Calculated properties

La6OsO12 (R-3), 189Os Mössbauer spectrum by r2SCAN -> osmium isomer shift δ_IS (rel. to Ir-189 source) -0.84 mm/s
cubic LiVOsSi (F-43m), 189Os nuclear gamma resonance (NGR) spectrum by r2SCAN -> osmium isomer shift δ_IS (rel. to Ir-189 source) -0.86 mm/s, e²qQ for Os 0.00 mm/s